When holes in Ca6Se5S in C2/m is calculated with HSE06 + SOC, the highest power factor normalised by the relaxation time at 300 K is 5.6 ×10¹⁰ W/(m K² s), the highest power factor normalised by the relaxation time at 600 K is 15 ×10¹⁰ W/(m K² s) and the highest power factor normalised by the relaxation time at 900 K is 29 ×10¹⁰ W/(m K² s).
When RuMgAs in Pnma is calculated with DFT-r2SCAN, the R(450 nm) is 50 %, the R(550 nm) is 45 %, the R(633 nm) is 46 % and the R(650 nm) is 46 %.
We ran DFT-r2SCAN on CuP2S6 in C2/c and found that its relative change in magnetic moment per unit volumetric strain, (dM/M)/(dV/V) is 6.61 and its bulk modulus is 30.0 GPa.
When Sn2Co3Y in P6/mmm is calculated with DFT-r2SCAN, the DOS at E_F with SOC is 0.58 per eV per atom.